Simulation summary

r2SCAN gives LuIrAs [P-62m] a volume of the conventional unit cell of 157.0 Å³ and a number of atoms in the cell of 9. MACE-MPA-0 (machine-learned potential) predicts that Mn6Zn2CN [P4/mmm] has a volume of the conventional unit cell (10 atoms) of 114.3 Å³ and a volume per atom of 11.43 Å³. SevenNet-l3i5+D3(BJ) (machine-learned potential) gives tellurium dioxide [P-42_1m] (remark: doubtful: it relaxed to a cell whose proportions differ from the given one's by over 8%) a volume of the unit cell of 98.02 Å³ and a number of atoms in the cell of 6. MACE-MPA-0 (machine-learned potential) gives SnGeSi4O12 [C2] a volume of the conventional unit cell of 513.4 Å³, a number of atoms in the cell of 36 and a volume per atom of 14.26 Å³. PBE predicts that antifluorite Be2B [Fm-3m] has a conventional cell volume (Z = 4) of 96.12 Å³ and a volume per atom of 8.010 Å³. PBE gives thallium antimony telluride [R-3m] a cell volume (hexagonal axes, 12 atoms) of 417.4 Å³. PBE+U gives RbNiMo2O8 [P-3m1] a volume of the conventional unit cell of 222.0 Å³, a number of atoms in the cell of 12 and a volume per atom of 18.50 Å³. OFR2 predicts that Zr7HfTi [P-6m2] has a cell volume (Z = 1) of 195.6 Å³. r2SCAN predicts that NbInS2 [R3m] has a unit cell volume (hexagonal axes) of 253.2 Å³ and a number of atoms in the cell of 12. r2SCAN+rVV10 gives BaCaI4 [C2/m] a unit cell volume of 549.1 Å³, a number of formula units Z of 2 and a volume per atom of 45.76 Å³. PET-MAD-S 1.6 (machine-learned potential) predicts that RuZr3 [Pm-3n] has a unit cell volume of 159.3 Å³ and a number of atoms in the cell of 8. r2SCAN gives Ca6PN2 [C2/m] a unit cell volume (18 atoms) of 439.4 Å³.